## Ni5Zn4 [I4/mmm]
r²SCAN results
formation energy: -0.15 eV/atom

## Fe2GeO9Sr3 [P-3m1]
r2SCAN+U results
bulk modulus of elasticity: 162 GPa

## S impurity on the N site at the Pt(001)/GaN(0001) interface, 1.42×10¹⁴ cm⁻²
HSE06 results
remark: a lone dopant may differ; an idealized interface; the same calculation in r2SCAN failed its lab check on Si and Ge
ΔE (substituting for N in bulk GaN, relative to the main interface site): 2.10 eV
relative energy E_rel at the nitrogen site in the 4th atomic plane of GaN (main interface site as reference): 0.95 eV
energy at the N site in the second atomic layer of GaN relative to the main interface site: 0.00 eV

## AcBi3S6 [P21/m], Sn(Bi) defect, reduced coordinates (0.06, 0.25, 0.16), position 2e
r2SCAN+rVV10 with HSE06 band edges results
remark: further charges may be stable
E(+1/-1) - E_VBM: 1.14 eV
E_CBM - E(+1/-1): 0.90 eV

## tetragonal HfO2(001)/cubic Si(100) interface
r2SCAN+rVV10 results
ideal work of separation (W_sep): 1.22 J m-2
minimum interfacial distance: 1.73 Å
interfacial dipole energy: -0.574 eV

## TiVAt6 [P-31m]
r2SCAN+rVV10 shifted to the HSE06 gap results
calculated E_onset − E_g: 0.12 eV
direct absorption edge (α = 10 μm⁻¹): 1.32 eV
589 nm absorption coefficient due to k-conserving transitions: 14 per μm
ideal solar cell efficiency for a 0.5 μm thick absorber with direct absorption only: 29.4 %

## BiMoO6Sc [P-31c], (10-12) face, top layer 2 O, then O
r²SCAN results
calculated E_gap at the surface: 1.05 eV

## Ba2BiIrO6 [R-3]
r²SCAN results
maximum local moment m_max: 0.85 μB
J_s: 0.00 T
energy of the lowest non-ferromagnetic order relative to the ferromagnetic state: -3 meV per magnetic atom

## BaF6Mo [R-3m]
r2SCAN+D3(BJ)-ATM results
maximum local spin moment: 1.289 μB

## SrCa2CdO4 [Cmmm]
HSEsol results
formation energy: -2.52 eV/atom

## AuCuSb [P4/nmm]
r²SCAN results
bulk elastic modulus: 103 GPa

## Cu12Co2Te13 [P1]
r²SCAN results
maximum local moment m_max: 1.91 μB
J_s: 0.00 T
magnitude of the spin polarization at the Fermi level: 0.00 %
energy of the lowest non-ferromagnetic order relative to the ferromagnetic state: -18 meV per magnetic atom